film of SrMoO4(001) on As2Te3(001) by r²SCAN+rVV10 → ideal work of separation (W_sep) 0.291 J m⁻², minimum interfacial distance 2.90 angstrom, interface dipole Δ 0.0832 eV